Simulation summary

At the r2SCAN+rVV10 level, C10H20CuN2O6 [P21/c] shows a per-atom electron population of the occupied N(2p) states of 4.0, a centre of gravity of the occupied N 2p states with respect to the top of the valence band of -6.04 eV, a per-atom electron population of the occupied H(1s) states of 0.6, a centre of gravity of the occupied H 1s states with respect to the top of the valence band of -5.82 eV, a per-atom electron population of the occupied Cu(3d) states of 9.3 and a centre of gravity of the occupied Cu 3d states with respect to the top of the valence band of -2.00 eV.

According to r2SCAN, monoclinic Pd$_3$NiTi$_2$HfAs$_4$ [Pm] has a per-atom electron population of the occupied Pd(4d) states of 9.2, an E$_F$-referenced center of mass of the occupied Pd 4d partial DOS of -3.79 eV, a per-atom electron population of the occupied As(4s) states of 1.6, an E$_F$-referenced center of mass of the occupied As 4s partial DOS of -12.18 eV, a per-atom electron population of the occupied As(4p) states of 3.8 and an E$_F$-referenced center of mass of the occupied As 4p partial DOS of -4.30 eV.

At the r2SCAN level, tetragonal Au$_2$PdMn [P4/mmm] shows a per-atom electron population of the occupied Mn(3d) states of 5.5, an E$_F$-referenced center of mass of the occupied Mn 3d partial DOS of -3.40 eV, a per-atom electron population of the occupied Pd(4d) states of 9.5, an E$_F$-referenced center of mass of the occupied Pd 4d partial DOS of -2.40 eV, a per-atom electron population of the occupied Au(5d) states of 9.7 and an E$_F$-referenced center of mass of the occupied Au 5d partial DOS of -4.73 eV.

At the r2SCAN+rVV10 level, monoclinic Nb$_2$AuS$_6$ [C2/m] shows a per-atom electron population of the occupied Au(5d) states of 9.1, an E$_F$-referenced center of mass of the occupied Au 5d partial DOS of -5.80 eV, a per-atom electron population of the occupied Nb(4d) states of 3.9, a per-atom electron population of the occupied S(3p) states of 4.4 and an E$_F$-referenced center of mass of the occupied S 3p partial DOS of -3.70 eV.

At the r2SCAN+rVV10 level, monoclinic Np$_2$CeK$_2$S$_6$ [C2/m] shows a per-atom electron population of the occupied Np(5f) states of 4.1, a centre of gravity of the occupied Np 5f states with respect to the top of the valence band of -0.64 eV, a per-atom electron population of the occupied S(3p) states of 4.7 and a centre of gravity of the occupied S 3p states with respect to the top of the valence band of -2.75 eV.

At the r2SCAN level, YMgGaGe2 [P3m1] shows a per-atom electron population of the occupied Ge(4s) states of 1.4, an E$_F$-referenced center of mass of the occupied Ge 4s partial DOS of -8.99 eV, a per-atom electron population of the occupied Ge(4p) states of 3.4 and an E$_F$-referenced center of mass of the occupied Ge 4p partial DOS of -2.77 eV.

According to r2SCAN+rVV10, monoclinic UYCs$_2$Se$_4$ [P2/m] has a per-atom electron population of the occupied Se(4p) states of 4.8 and a centre of gravity of the occupied Se 4p states with respect to the top of the valence band of -3.43 eV.

At the r2SCAN+rVV10 level, C8H12O2S [P21] shows a per-atom electron population of the occupied C(2p) states of 3.0, a centre of gravity of the occupied C 2p states with respect to the top of the valence band of -3.67 eV, a per-atom electron population of the occupied H(1s) states of 0.7, a centre of gravity of the occupied H 1s states with respect to the top of the valence band of -4.62 eV, a per-atom electron population of the occupied O(2p) states of 4.8 and a centre of gravity of the occupied O 2p states with respect to the top of the valence band of -2.51 eV.

According to r2SCAN, NbCoRh [Ima2] has a per-atom electron population of the occupied Nb(4d) states of 4.2, an E$_F$-referenced center of mass of the occupied Nb 4d partial DOS of -2.79 eV, a per-atom electron population of the occupied Co(3d) states of 7.7, an E$_F$-referenced center of mass of the occupied Co 3d partial DOS of -2.52 eV, a per-atom electron population of the occupied Rh(4d) states of 8.2 and an E$_F$-referenced center of mass of the occupied Rh 4d partial DOS of -2.88 eV.

At the r2SCAN+rVV10 level, trigonal Ni$_3$SrBa [P3m1] shows a per-atom electron population of the occupied Ba(5p) states of 6.0, an E$_F$-referenced center of mass of the occupied Ba 5p partial DOS of -14.11 eV, a per-atom electron population of the occupied Ni(3d) states of 9.0 and an E$_F$-referenced center of mass of the occupied Ni 3d partial DOS of -1.78 eV.

At the r2SCAN level, CoPtCuGa [F-43m] shows a per-atom electron population of the occupied Ga(4s) states of 1.2, an E$_F$-referenced center of mass of the occupied Ga 4s partial DOS of -7.75 eV, a per-atom electron population of the occupied Ga(4p) states of 2.6 and an E$_F$-referenced center of mass of the occupied Ga 4p partial DOS of -4.37 eV.

According to r2SCAN, ZnGa8Al6 [P-3] has a per-atom electron population of the occupied Zn(3d) states of 9.9, an E$_F$-referenced center of mass of the occupied Zn 3d partial DOS of -7.86 eV, a per-atom electron population of the occupied Ga(4s) states of 1.1, an E$_F$-referenced center of mass of the occupied Ga 4s partial DOS of -6.04 eV, a per-atom electron population of the occupied Ga(4p) states of 2.1 and an E$_F$-referenced center of mass of the occupied Ga 4p partial DOS of -3.93 eV.

According to r2SCAN, BaAgIn2 [Cmcm] has a per-atom electron population of the occupied Ba(5p) states of 6.0, an E$_F$-referenced center of mass of the occupied Ba 5p partial DOS of -14.15 eV, a per-atom electron population of the occupied Ag(4d) states of 9.8, an E$_F$-referenced center of mass of the occupied Ag 4d partial DOS of -5.20 eV, a per-atom electron population of the occupied In(5s) states of 1.4 and an E$_F$-referenced center of mass of the occupied In 5s partial DOS of -5.21 eV.

According to r2SCAN, La3Mg2Au3Al [Amm2] has a per-atom electron population of the occupied La(5d) states of 2.4, an E$_F$-referenced center of mass of the occupied La 5d partial DOS of -2.15 eV, a per-atom electron population of the occupied La(4f) states of 0.2, an E$_F$-referenced center of mass of the occupied La 4f partial DOS of -1.76 eV, a per-atom electron population of the occupied Au(5d) states of 9.6 and an E$_F$-referenced center of mass of the occupied Au 5d partial DOS of -5.13 eV.

According to r2SCAN, monoclinic Ga$_5$Ni$_2$Sc$_5$ [C2/m] has a per-atom electron population of the occupied Sc(3d) states of 1.8, an E$_F$-referenced center of mass of the occupied Sc 3d partial DOS of -1.68 eV, a per-atom electron population of the occupied Ni(3d) states of 8.8, an E$_F$-referenced center of mass of the occupied Ni 3d partial DOS of -2.04 eV, a per-atom electron population of the occupied Ga(4s) states of 1.2 and an E$_F$-referenced center of mass of the occupied Ga 4s partial DOS of -6.63 eV.

According to r2SCAN, monoclinic CoSc$_4$Te [P2$_1$/m] has a per-atom electron population of the occupied Te(5p) states of 4.6 and an E$_F$-referenced center of mass of the occupied Te 5p partial DOS of -4.53 eV.

According to r2SCAN, DyAuGe [P63mc] has a per-atom electron population of the occupied Ge(4p) states of 3.2 and an E$_F$-referenced center of mass of the occupied Ge 4p partial DOS of -3.68 eV.

At the r2SCAN level, orthorhombic GaRh$_5$Ti$_6$ [Immm] shows a per-atom electron population of the occupied Ti(3d) states of 2.8, an E$_F$-referenced center of mass of the occupied Ti 3d partial DOS of -2.23 eV, a per-atom electron population of the occupied Rh(4d) states of 8.3, an E$_F$-referenced center of mass of the occupied Rh 4d partial DOS of -3.32 eV, a per-atom electron population of the occupied Ga(4s) states of 1.2 and an E$_F$-referenced center of mass of the occupied Ga 4s partial DOS of -7.36 eV.

At the r2SCAN+U level, Fe2TiO4 [C2/c] shows a per-atom electron population of the occupied Fe(3d) states of 6.2, a centre of gravity of the occupied Fe 3d states with respect to the top of the valence band of -3.85 eV, a per-atom electron population of the occupied Ti(3d) states of 1.9, a centre of gravity of the occupied Ti 3d states with respect to the top of the valence band of -5.39 eV, a per-atom electron population of the occupied O(2p) states of 5.1 and a centre of gravity of the occupied O 2p states with respect to the top of the valence band of -4.74 eV.

According to r2SCAN+U, triclinic Co$_2$MnV$_3$P$_6$O$_{24}$ [P1] has a per-atom electron population of the occupied P(3p) states of 1.0, a centre of gravity of the occupied P 3p states with respect to the top of the valence band of -6.92 eV, a per-atom electron population of the occupied O(2p) states of 5.0 and a centre of gravity of the occupied O 2p states with respect to the top of the valence band of -4.73 eV.

At the r2SCAN level, monoclinic CdLaKO$_3$ [P2$_1$/m] shows a per-atom electron population of the occupied K(3p) states of 5.9, a centre of gravity of the occupied K 3p states with respect to the top of the valence band of -12.10 eV, a per-atom electron population of the occupied La(5d) states of 1.2, a centre of gravity of the occupied La 5d states with respect to the top of the valence band of -1.81 eV, a per-atom electron population of the occupied La(4f) states of 0.3 and a centre of gravity of the occupied La 4f states with respect to the top of the valence band of -0.86 eV.

At the r2SCAN level, tetragonal Sn$_4$GaAu$_3$Sr$_2$ [P$\bar{4}$m2] shows a per-atom electron population of the occupied Au(5d) states of 9.7, an E$_F$-referenced center of mass of the occupied Au 5d partial DOS of -5.05 eV, a per-atom electron population of the occupied Ga(4s) states of 1.3, an E$_F$-referenced center of mass of the occupied Ga 4s partial DOS of -6.36 eV, a per-atom electron population of the occupied Ga(4p) states of 2.2 and an E$_F$-referenced center of mass of the occupied Ga 4p partial DOS of -3.86 eV.

At the r2SCAN level, monoclinic Sc$_4$AsPS$_2$ [P2/m] shows a per-atom electron population of the occupied Sc(3d) states of 1.9, an E$_F$-referenced center of mass of the occupied Sc 3d partial DOS of -3.48 eV, a per-atom electron population of the occupied As(4s) states of 1.6, an E$_F$-referenced center of mass of the occupied As 4s partial DOS of -11.65 eV, a per-atom electron population of the occupied As(4p) states of 4.1 and an E$_F$-referenced center of mass of the occupied As 4p partial DOS of -3.42 eV.

At the r2SCAN level, orthorhombic OsHo$_3$ [Pnma] shows a per-atom electron population of the occupied Ho(5d) states of 2.0, an E$_F$-referenced center of mass of the occupied Ho 5d partial DOS of -1.85 eV, a per-atom electron population of the occupied Os(5d) states of 7.2 and an E$_F$-referenced center of mass of the occupied Os 5d partial DOS of -2.19 eV.

At the r2SCAN level, trigonal PdLaSbH [P3m1] shows a per-atom electron population of the occupied La(5d) states of 2.1, an E$_F$-referenced center of mass of the occupied La 5d partial DOS of -2.59 eV, a per-atom electron population of the occupied La(4f) states of 0.2, an E$_F$-referenced center of mass of the occupied La 4f partial DOS of -1.67 eV, a per-atom electron population of the occupied Pd(4d) states of 9.2 and an E$_F$-referenced center of mass of the occupied Pd 4d partial DOS of -3.40 eV.

According to r2SCAN, orthorhombic Ni$_2$ZrB$_2$ [Cmc2$_1$] has a per-atom electron population of the occupied Zr(4d) states of 3.0, an E$_F$-referenced center of mass of the occupied Zr 4d partial DOS of -3.01 eV, a per-atom electron population of the occupied Ni(3d) states of 8.7, an E$_F$-referenced center of mass of the occupied Ni 3d partial DOS of -2.55 eV, a per-atom electron population of the occupied B(2p) states of 2.7 and an E$_F$-referenced center of mass of the occupied B 2p partial DOS of -4.02 eV.

According to r2SCAN, triclinic Na$_3$GaP$_2$O$_8$ [P$\bar{1}$] has a per-atom electron population of the occupied O(2p) states of 5.1 and a centre of gravity of the occupied O 2p states with respect to the top of the valence band of -2.47 eV.

At the r2SCAN+rVV10 level, C2H16B9N [P21] shows a per-atom electron population of the occupied C(2p) states of 2.7, a centre of gravity of the occupied C 2p states with respect to the top of the valence band of -6.00 eV, a per-atom electron population of the occupied H(1s) states of 0.8, a centre of gravity of the occupied H 1s states with respect to the top of the valence band of -4.27 eV, a per-atom electron population of the occupied B(2p) states of 2.4 and a centre of gravity of the occupied B 2p states with respect to the top of the valence band of -3.81 eV.

According to r2SCAN, rhombohedral Tl$_{11}$K$_8$ [R$\bar{3}$c] has a per-atom electron population of the occupied K(3p) states of 6.0, an E$_F$-referenced center of mass of the occupied K 3p partial DOS of -15.98 eV, a per-atom electron population of the occupied Tl(6s) states of 1.5, an E$_F$-referenced center of mass of the occupied Tl 6s partial DOS of -6.21 eV, a per-atom electron population of the occupied Tl(6p) states of 2.0 and an E$_F$-referenced center of mass of the occupied Tl 6p partial DOS of -2.24 eV.

According to r2SCAN, orthorhombic Ag$_5$SiS$_4$ [Pmmn] has a per-atom electron population of the occupied Ag(4d) states of 9.8, an E$_F$-referenced center of mass of the occupied Ag 4d partial DOS of -4.40 eV, a per-atom electron population of the occupied Si(3p) states of 2.2, a per-atom electron population of the occupied S(3p) states of 4.8 and an E$_F$-referenced center of mass of the occupied S 3p partial DOS of -4.27 eV.

At the r2SCAN level, tetragonal Zn$_2$Ir$_5$GeB$_2$ [P4/mbm] shows a per-atom electron population of the occupied Ge(4p) states of 2.9, an E$_F$-referenced center of mass of the occupied Ge 4p partial DOS of -5.58 eV, a per-atom electron population of the occupied B(2p) states of 2.6 and an E$_F$-referenced center of mass of the occupied B 2p partial DOS of -5.93 eV.

At the r2SCAN level, triclinic Rh$_3$MgY$_4$O$_{12}$ [P$\bar{1}$] shows a per-atom electron population of the occupied Y(4d) states of 1.2, an E$_F$-referenced center of mass of the occupied Y 4d partial DOS of -4.06 eV, a per-atom electron population of the occupied Rh(4d) states of 7.2, an E$_F$-referenced center of mass of the occupied Rh 4d partial DOS of -2.81 eV, a per-atom electron population of the occupied O(2p) states of 5.0 and an E$_F$-referenced center of mass of the occupied O 2p partial DOS of -3.62 eV.